First-principles data

| formula | space group | functional | result |
|---|---|---|---|
| triclinic C20H44Li2N4 | P-1, no. 2 | r2SCAN+rVV10 | elastic constant (C24) 3.1 GPa; elastic constant (C25) 1.3 GPa; elastic constant (C26) -1.6 GPa; elastic constant (C34) 0.8 GPa; elastic constant (C35) -2.0 GPa; elastic constant (C36) -0.7 GPa |
| YAuO2 | R-3m | DFT-r2SCAN | elastic constant (C11) 180 GPa; elastic constant (C12) 67.1 GPa; elastic constant (C13) 97.2 GPa; elastic constant (C33) 289 GPa; elastic constant (C44) 7.9 GPa; elastic constant (C14) 1.0 GPa |
| orthorhombic TiW | Pmmn, no. 59 | DFT-r2SCAN | elastic constant (C11) 279 GPa; elastic constant (C12) 148 GPa; elastic constant (C13) 140 GPa; elastic constant (C22) 308 GPa; elastic constant (C23) 135 GPa; elastic constant (C33) 307 GPa |
| orthorhombic LiNbO3 (LN) | Pnma, no. 62 | DFT-r2SCAN | elastic constant (C11) 223 GPa; elastic constant (C12) 32.6 GPa; elastic constant (C13) 68.4 GPa; elastic constant (C22) 350 GPa; elastic constant (C23) 15.8 GPa; elastic constant (C33) 242 GPa |
| monoclinic CoVSe4 | Cm, no. 8 | r2SCAN+rVV10 | elastic constant (C46) -17.2 GPa |
| tetragonal ScZrTaO6 | P42nm, no. 102 | DFT-r2SCAN | elastic constant (C11) 270 GPa; elastic constant (C12) 186 GPa; elastic constant (C13) 145 GPa; elastic constant (C33) 461 GPa; elastic constant (C44) 98.9 GPa; elastic constant (C66) 203 GPa |
| trigonal ordered K1.5Na0.5FeO4 | P-3m1, no. 164 | r2SCAN+U | elastic constant (C11) 63.5 GPa; elastic constant (C12) 22.0 GPa; elastic constant (C13) 16.2 GPa; elastic constant (C33) 80.3 GPa; elastic constant (C44) 16.9 GPa; elastic constant (C14) -4.6 GPa |
| monoclinic SrBiO2(NO3) | Cm, no. 8 | DFT-r2SCAN | elastic constant (C11) 116 GPa; elastic constant (C12) 26.5 GPa; elastic constant (C13) 23.0 GPa; elastic constant (C22) 62.0 GPa; elastic constant (C23) 33.7 GPa; elastic constant (C33) 99.6 GPa |
| monoclinic Ni3Sn(PO4)4 | Pm, no. 6 | r2SCAN+U | elastic constant (C11) 138 GPa; elastic constant (C12) 16.7 GPa; elastic constant (C13) 38.1 GPa; elastic constant (C22) 158 GPa; elastic constant (C23) 11.0 GPa; elastic constant (C33) 144 GPa |
| monoclinic TiIrSe4 | C2/m, no. 12 | r2SCAN+rVV10 | elastic constant (C44) 12.8 GPa; elastic constant (C55) 16.3 GPa; elastic constant (C66) 19.4 GPa; elastic constant (C15) -5.0 GPa; elastic constant (C25) -2.0 GPa; elastic constant (C35) -21.2 GPa |
| La4PdGa | C2/c | DFT-r2SCAN | elastic constant (C44) 21.1 GPa; elastic constant (C55) 9.8 GPa; elastic constant (C66) 14.4 GPa; elastic constant (C15) 13.4 GPa; elastic constant (C25) 4.4 GPa; elastic constant (C35) 8.5 GPa |
| cubic Y6Zn23 | Fm-3m, no. 225 | DFT-r2SCAN | elastic constant (C11) 132 GPa; elastic constant (C12) 60.5 GPa; elastic constant (C44) 57.3 GPa |